{"formula": "BaSrCd2Bi2H2", "sg": "No. 99", "case": "1/1 superlattice", "xc": "GGA-PBEsol", "remark": "doubtful", "imaginary part of the refractive index at 589 nm": 1.875}